Calculated properties

Sn2Ni4Sm (I4/mcm), (1 0 0) facet by RPBE (remark: on (100), C next to Sm, H to Ni and Sm) -> barrier to splitting gaseous CH4 in RPBE 1.118 eV, transition-state energy for splitting CH4 in RPBE 1.12 eV